First-principles data

* Cd₃Te₂Se (Imm2), reaction: uptake_O2: the RPA on a reaction (on r²SCAN's orbitals, with some energies from r²SCAN+rVV10) (remark: with the correction of another form of a product) energy released by reactive uptake of O₂ in the random-phase approximation 3.53 eV per molecule